- Sn3Mg (P63/mmc): r2SCAN meta-GGA Bader partial charge averaged over Mg sites 1.43 e, Bader partial charge averaged over Sn sites -0.48 e
- GaRh6Fe (C2/m): r2SCAN meta-GGA Bader partial charge averaged over Fe sites 0.75 e, Bader partial charge averaged over Rh sites -0.23 e, Bader partial charge averaged over Ga sites 0.64 e
- SrZr4Te8 (C2/m): r²SCAN+rVV10 Bader partial charge averaged over Sr sites 1.48 e, Bader partial charge averaged over Zr sites 1.72 e, Bader partial charge averaged over Te sites -1.04 e
- Pt6Fe5Cr (Cmmm): r2SCAN meta-GGA Bader partial charge averaged over Cr sites 1.05 e, Bader partial charge averaged over Fe sites 0.75 e, Bader partial charge averaged over Pt sites -0.80 e